Calculated properties

YMg11Pd in C2/m / r2SCAN meta-GGA / permittivity at 633 nm (ε1): -14 / permittivity at 633 nm (ε2): 20
AgVO₃ (silver metavanadate) in P2₁/m / r2SCAN shifted to the HSE06 gap / calculated onset above band gap: 0.47 eV / onset of direct absorption at 10 per μm: 3.43 eV / direct absorption at 589 nm: 0.00 per μm / efficiency of an ideal solar cell 0.5 μm thick by direct absorption: 3.9 %
CaAuSn in Imm2 / r2SCAN meta-GGA / plasma energy (a): 3.4 eV / plasma energy (b): 3.8 eV / plasma energy (c): 3.2 eV
Ag₂Cu₂AsO₆ in C2/m / r2SCAN meta-GGA / net moment: 0.0 μB per atom
SrB2O4 in Pbcn, N on O's site, site 8d at 0.21 0.35 0.15 / r2SCAN with HSE06 band edges / unpaired electrons (charge +1): 0.00 / unpaired electrons (charge 0): 1 / unpaired electrons (charge -1): 0.00
Nb6Mo in C2/m / r2SCAN meta-GGA / absorption of a small sphere in water (400 to 700 nm): 12 μm²/μm³ / absorption of a small sphere in water (700 to 1350 nm): 4.4 μm²/μm³
BaAg2SnS4 in I222 / HSE06 + SOC / undoped carriers of each sign (900 K): 4.7e+15 per cm³
Ba₂Ta₆O₁₅(TeO₃)₂ in C2/m / r2SCAN meta-GGA / electronic permittivity: 4.41 / ionic permittivity: 29.7 / refractive index: 2.10 / birefringence: 0.124 / reflectance below the gap: 0.126 / electronic polarisability: 57.8 Å³ per formula unit
GeS₂ (germanium disulfide) in Fd-3m / r2SCAN meta-GGA / density: 3.86 g/cm³ / energy above competing phases: 164 meV/atom / cohesive energy: 3.50 eV/atom [experiment: GeS2 (orthorhombic, Fdd2): density = 3.01 g/cm³ (298 K); GeS2 (phase not stated): cohesive energy = 3.63 eV per atom (heats of formation)]
BaSrAg₂Se₂F₂ in P4mm, for T = 300 K / r2SCAN meta-GGA / frequency below which heat is carried in 100 nm grains (50%): 70 cm-1 / frequency below which heat is carried in 100 nm grains (90%): 251 cm-1
Sc₅Sb₂P in Pnma / r2SCAN meta-GGA / field gradient Vzz (Sb): -5.83 ×10²¹ V/m² / field gradient's asymmetry (Sb): 0.59 / quadrupole coupling size (Sb): 76.6 MHz / highest NQR line (Sb): 21.7 MHz / field gradient Vzz (P): 1.97 ×10²¹ V/m² / field gradient's asymmetry (P): 0.60
monolayer Bi2Se3 on TiC(100) / r2SCAN+rVV10 / unrelaxed work of separation: 0.435 J/m² / spacing: 3.01 Å / work function of the contact: 4.57 eV / change of vacuum level on adding the sheet: 0.141 eV
BaPbSn₂O₆ (barium lead tin oxide) in Amm2, under biaxial strain of +1% in the (001) plane / r2SCAN meta-GGA (remark: doubtful) / hole mass (harmonic mean over directions): 1.353 m_e
ZnN₂H₄Te in P2₁ / r2SCAN+rVV10 (remark: elastically unstable) / elastic constant (C11): 60.8 GPa / elastic constant (C12): 8.3 GPa / elastic constant (C13): 18.0 GPa / elastic constant (C22): 52.3 GPa / elastic constant (C23): 7.4 GPa / elastic constant (C33): 33.9 GPa
WMoS4 in P-3m1, electrons / HSE06 + SOC / Seebeck coefficient at 300 K (doping 1e+18 per cm³): -543 μV/K / Seebeck coefficient at 300 K (doping 1e+19 per cm³): -346 μV/K / Seebeck coefficient at 300 K (doping 1e+20 per cm³): -160 μV/K / Seebeck coefficient at 300 K (doping 1e+21 per cm³): -57 μV/K
wurtzite AlN in P63mc, Si on Al's site next to a vacancy of N / HSE06 hybrid DFT / binding energy (positive if they attract) (Si_Al(+1) + v_N(+1) → Si_Al–v_N(+2)): -0.92 eV / binding energy (positive if they attract) (Si_Al(+1) + v_N(0) → Si_Al–v_N(+1)): 0.17 eV / binding energy (positive if they attract) (Si_Al(+1) + v_N(-1) → Si_Al–v_N(0)): 1.24 eV / binding energy (positive if they attract) (Si_Al(+1) + v_N(-2) → Si_Al–v_N(-1)): 1.86 eV / binding energy (positive if they attract) (Si_Al(-1) + v_N(-2) → Si_Al–v_N(-3)): 2.58 eV
Rb3CuO2 in P21/c / r2SCAN meta-GGA / mean Bader charge (Rb): 0.78 e / mean Bader charge (Cu): 0.34 e / mean Bader charge (O): -1.34 e
Rb3PbMg2Cl9 in P-3m1 / r2SCAN+rVV10 / field gradient Vzz (Pb): -3.71 ×10²¹ V/m² / field gradient's asymmetry (Pb): 0.00 / field gradient Vzz (Mg): 0.063 ×10²¹ V/m² / field gradient's asymmetry (Mg): 0.00 / quadrupole coupling size (Mg): 0.304 MHz / highest NQR line (Mg): 0.091 MHz
Tl₂AgCuS₂ (thallium silver copper sulfide) in Ibam / r2SCAN+rVV10 shifted to the HSE06 gap / calculated onset above band gap: 0.34 eV / onset of direct absorption at 10 per μm: 1.53 eV / direct absorption at 589 nm: 23 per μm / efficiency of an ideal solar cell 0.5 μm thick by direct absorption: 21.7 %
LaMnC2 in Amm2 / r2SCAN meta-GGA / nearest neighbours (C–C): 1.41 Å / nearest neighbours (Mn–C): 2.03 Å / nearest neighbours (La–C): 2.77 Å
Sc4Cu3Ga in R-3m / r2SCAN meta-GGA / energy of formation: -0.4 eV per atom
alpha-PbO2-type zinc fluoride, conduction-band electrons / r2SCAN + SOC / highest power factor over relaxation time (300 K): 2.8 ×10¹⁰ W/(m K² s) / highest power factor over relaxation time (600 K): 7.8 ×10¹⁰ W/(m K² s) / highest power factor over relaxation time (900 K): 14 ×10¹⁰ W/(m K² s)
TlTeI₃ in P2₁/c / HSE06 hybrid DFT / net moment: 0.0 μB per atom
MgFe4P12O36 in P1 / r2SCAN+U / states at the Fermi level: 0.27 per eV per atom